First-principles data

Calculations on cubic NdN (space group Fm-3m) with rVV10 yield a volume of the conventional unit cell (8 atoms) of 140.5 Å³. With GGA-PBEsol, we obtain for monoclinic MoRu2Ge2Si4 (space group Cm) a volume of the conventional unit cell (Z = 2) of 257.5 Å³. Calculations on monoclinic SnTl2HgI4 (space group C2/m) with MACE-MPA-0 (machine-learned potential) yield a volume of the conventional unit cell (Z = 2) of 684.0 Å³. With PET-OMat-S (machine-learned potential), we obtain for tetragonal GaInNa2Te4 (space group I-42m) a volume of the conventional unit cell of 599.7 Å³, a number of formula units Z of 2 and a volume per atom of 37.48 Å³. With r²SCAN, we obtain for tetragonal ThTlN (space group P4/nmm) a volume of the conventional unit cell (Z = 2) of 142.3 Å³. With PET-OMAD-S+D3(BJ) (machine-learned potential), we obtain for monoclinic ordered SnS1.25Se0.75 (space group Cm) a volume of the conventional unit cell of 527.8 Å³ and a number of atoms in the cell of 24. With r²SCAN, we obtain for tetragonal Au4RuY5 (space group P4/mmm) a volume of the conventional unit cell (10 atoms) of 223.1 Å³ and a volume per atom of 22.31 Å³. Calculations on tetragonal AuV3 (space group P4/nmm) with r²SCAN yield a volume of the conventional unit cell of 116.7 Å³ and a number of atoms in the cell of 8. Calculations on orthorhombic MgCa2SrO4 (space group Cmmm) with rigid-ion Morse (force field) yield a volume of the conventional unit cell (16 atoms) of 213.1 Å³. With r²SCAN, we obtain for layered perovskite In2La2BaO7 a volume of the conventional unit cell of 734.4 Å³, a number of atoms in the cell of 48 and a volume per atom of 15.30 Å³. Calculations on SrAuSi3 (space group I4mm) with PET-OMAD-S (machine-learned potential) yield a volume of the conventional unit cell of 190.0 Å³ and a number of atoms in the cell of 10. With r²SCAN, we obtain for Sr4YBiSe4 (space group I4/m) a volume of the conventional unit cell of 623.0 Å³, a number of atoms in the cell of 20 and a volume per atom of 31.15 Å³. With r²SCAN, we obtain for hexagonal Pb2TcZr6 (space group P-62m) a volume of the conventional unit cell of 202.4 Å³ and a number of formula units Z of 1. With MACE-MPA-0 (machine-learned potential), we obtain for TiIrSi2 (space group Pmc21) a volume of the conventional unit cell (8 atoms) of 111.7 Å³ and a volume per atom of 13.96 Å³. With r²SCAN, we obtain for tetragonal ordered Ta0.5Nb0.5Ru (space group P4mm) a volume of the conventional unit cell (16 atoms) of 254.1 Å³. With r²SCAN, we obtain for monoclinic CuLi4SeO6 (space group C2/m) a volume of the conventional unit cell of 206.4 Å³ and a number of atoms in the cell of 24. Calculations on monoclinic Cd5ZnS5Se (space group P2) with HSE yield a volume of the conventional unit cell (Z = 1) of 300.1 Å³ and a volume per atom of 25.01 Å³. Calculations on rhombohedral CdRuSrH6 (space group R3m) with WC yield a volume of the conventional unit cell (hexagonal axes, Z = 3) of 286.9 Å³. With vdW-DF2, we obtain for orthorhombic Ni2LaPC (space group Cmcm) a volume of the conventional unit cell (20 atoms) of 318.4 Å³. With MACE-MPA-0 (machine-learned potential), we obtain for La2ScAlO6 (space group Fm-3m) a volume of the conventional unit cell of 485.2 Å³, a number of formula units Z of 4 and a volume per atom of 12.13 Å³. Calculations on orthorhombic SO2 (space group P212121) with rVV10 yield a volume of the conventional unit cell (Z = 4) of 204.6 Å³. With RPBE, we obtain for orthorhombic Pb2TiO6 (space group C222) a volume of the conventional unit cell (Z = 2) of 447.1 Å³. Calculations on rhombohedral In2NAs (space group R3m) with PET-OMAD-S (machine-learned potential) yield a volume of the conventional unit cell (hexagonal axes, Z = 3) of 256.0 Å³. Calculations on monoclinic CuAuK2Se2 (space group C2/m) with DFT-LDA yield a volume of the conventional unit cell (12 atoms) of 342.5 Å³. With r²SCAN, we obtain for cubic SnMg4SiO8 (space group F-43m) a volume of the conventional unit cell of 581.2 Å³, a number of formula units Z of 4 and a volume per atom of 10.38 Å³. Calculations on TaV2C2As2 (space group P-3m1) with GGA-PBEsol yield a volume of the conventional unit cell of 89.04 Å³, a number of formula units Z of 1 and a volume per atom of 12.72 Å³. With HSE, we obtain for Sr2BiI (space group R-3m) a volume of the conventional unit cell (hexagonal axes) of 498.0 Å³, a number of atoms in the cell of 12 and a volume per atom of 41.50 Å³. Calculations on monoclinic Ta2ScLuO8 (space group C2) with MACE-MPA-0 (machine-learned potential) yield a volume of the conventional unit cell of 280.2 Å³ and a number of formula units Z of 2. With MACE-MPA-0 (machine-learned potential), we obtain for LaPd2Ga (space group P63/mmc) a volume of the conventional unit cell of 168.6 Å³ and a number of formula units Z of 2. Calculations on Ti4C3N (space group R-3m) with GGA-PBE yield a volume of the conventional unit cell (hexagonal axes) of 240.8 Å³ and a number of atoms in the cell of 24. Calculations on fcc Ti with MEAM (force field) yield a volume of the conventional unit cell of 69.49 Å³ and a number of atoms in the cell of 4. With r2SCAN+D3(BJ), we obtain for rhombohedral C3H12InN (space group R3m) (remark: doubtful: it relaxed to a cell whose proportions differ from the given one's by over 8%) a volume of the conventional unit cell (hexagonal axes, 51 atoms) of 524.9 Å³ and a volume per atom of 10.29 Å³.